Computed values

HSE06 run on trigonal Rh₂In₃ [No. 164] finished: conventional cell volume = 95.37 Å³, number of formula units Z = 1
PET-OMAD-S (machine-learned potential) run on monoclinic Tl₃AsSe₂S [No. 8] finished: conventional cell volume = 378.6 Å³, number of formula units Z = 2
r²SCAN run on Fe8Co [I4/mmm] finished: conventional cell volume (18 atoms) = 209.7 Å³
PBEsol run on TiCuB [P-3m1] finished: conventional cell volume (6 atoms) = 68.22 Å³
PBE+D3(BJ) run on monoclinic InTe [No. 12] finished: conventional cell volume = 244.2 Å³, number of formula units Z = 4, volume per atom = 30.53 Å³
LDA run on S [P3221] (remark: doubtful: it relaxed to a cell whose proportions differ from the given one's by over 8%) finished: conventional cell volume (3 atoms) = 63.32 Å³
PBEsol+U run on tetragonal HfTiO₄ [No. 115] finished: conventional cell volume (6 atoms) = 62.02 Å³
SevenNet-0 (machine-learned potential) run on rock salt SnAs finished: conventional cell volume (Z = 4) = 198.0 Å³